DFT results

When IrSn2 [#225] is calculated with GGA-PBE, the density of states within about 0.2 eV of the Fermi level is 0.480 states/eV per atom.